| Compound | Symmetry | Case | Functional | Band gap of the bands used, in HSE06 with spin-orbit coupling, negative for an overlap [eV] |
|---|---|---|---|---|
| TlBiS4 | Pcca | temperature: 900, bands: hse06, doping: 19 | r2SCAN's bands fitted to HSE06's (with spin-orbit coupling) | 0.51 |